r2SCAN predicts that CaSnN2 (space group Fd-3m) has an elastic shear modulus of 104 GPa and a Young's modulus of 256 GPa. r2SCAN predicts that HfZn2Sn (space group P4/mmm) has an elastic shear modulus of 60.2 GPa, a Young's modulus of 152 GPa, a Poisson ratio (ν) of 0.26, a D_calc of 9.99 g cm⁻³, a bulk modulus (K) of 106 GPa and a universal anisotropy factor AU of 0.01.